monoclinic Nb2AsP (space group No. 7)
functional: DFT (PBEsol)
cell volume V: 130.7 Å³
number of formula units Z: 2

trigonal Mg2Zr2C (space group No. 164)
functional: r2SCAN meta-GGA
conventional cell volume (5 atoms): 99.75 Å³

hexagonal BaCu2Al (space group No. 194)
functional: r²SCAN+SOC
volume of the conventional unit cell: 183.6 Å³
number of atoms in the cell: 8

orthorhombic WCrCo (space group No. 74)
functional: PET-OMat-S (machine-learned potential)
unit cell volume (12 atoms): 150.3 Å³

CaIr3Ge2 (space group P6/mmm)
functional: r2SCAN meta-GGA
cell volume: 103.3 Å³
number of formula units Z: 1

Mg2Ti3Ta4N9 (space group R-3m)
functional: r2SCAN meta-GGA
volume of the conventional unit cell (hexagonal axes): 549.7 Å³
number of atoms in the cell: 54

tetragonal Cs2MoOF5 (space group No. 107)
functional: DFT (PBEsol)
cell volume V: 375.0 Å³
number of atoms in the cell: 18
volume per atom: 20.83 Å³

tetragonal Na3AuI2 (space group No. 139)
functional: r2SCAN meta-GGA
unit-cell volume (Z = 2): 378.0 Å³

orthorhombic MnFe5Co2 (space group No. 47)
functional: MACE-MPA-0 (machine-learned potential)
volume of the conventional unit cell (Z = 1): 93.39 Å³
volume per atom: 11.67 Å³

orthorhombic In3GaSbBi3 (space group No. 25)
functional: vdW-DF-C09
conventional cell volume (8 atoms): 229.7 Å³

cubic PtSi2 (space group No. 225)
functional: DFT (PBEsol)
conventional cell volume: 190.9 Å³
number of atoms in the cell: 12
volume per atom: 15.91 Å³

Ti2Au4Ni2B (space group I4/mmm)
functional: HISS
unit cell volume (Z = 2): 272.1 Å³